DFT results

intermetallic AgInSn [Imm2] by DFT-PBEsol -> conventional cell volume 134.8 Å³, number of formula units Z 2, volume per atom 22.47 Å³